First-principles data

La2CoRuSi2 (P-4m2, tetragonal) | r²SCAN | interband ε2 (3 eV) 13 | interband ε2 (5 eV) 7.7
Ge2SiSe4 (P2_1/c, monoclinic) | r2SCAN+rVV10 | mean on site force constant (Ge) 77 N/m | mean on site force constant (Si) 247 N/m | mean on site force constant (Se) 117 N/m
quartz-type germania, V_{O}–V_{O} complex | HSE06 | binding energy (positive if they attract) (v_O(0) + v_O(0) → v_O–v_O(0)) 0.10 eV
Mg2In (P-62m, hexagonal), spin-orbit: if heavy | r²SCAN | phonon-limited resistivity at 300 K along the best direction 9.81 μΩ cm | ratio of the highest to the lowest resistivity by direction 1.63 | phonon-limited resistivity at 77 K by Ziman's formula in r2SCAN, with any correction for spin-orbit coupling 2.60 μΩ cm | rise of the phonon-limited resistivity with temperature at 300 K in r2SCAN, with any correction for spin-orbit coupling 0.350 % per K | Drude lifetime of the electrons at 300 K in r2SCAN, with any correction for spin-orbit coupling 9.7 fs | plasma energy in r2SCAN, with any correction for spin-orbit coupling 6.18 eV